Q: What does r2SCAN+rVV10 give for C$_{5}$H$_{8}$BrIN$_{2}$OS (P-1, No. 2)?
A: The elastic stiffness constant C$_{44}$ is 14.4 GPa, the elastic stiffness constant C$_{55}$ is 4.5 GPa, the elastic stiffness constant C$_{66}$ is 8.3 GPa, the elastic stiffness constant C$_{14}$ is 4.6 GPa, the elastic stiffness constant C$_{15}$ is 0.8 GPa and the elastic stiffness constant C$_{16}$ is 0.0 GPa.

Task: estimate the r2SCAN+U result for BiMg$_{2}$CrO$_{6}$ (Cmcm, No. 63).
Answer: total magnetic moment per atom 0.1 μ_B/atom

Task: estimate the DD-RSH-CAM result for C$_{10}$H$_{14}$O$_{4}$Pt (P-1, No. 2) (at p = 3 GPa).
Answer: calculated smallest direct gap 5.037 eV

Q: What does LDA give for ZnBiI (Cmcm)?
A: The formation enthalpy is -0.3 eV atom⁻¹.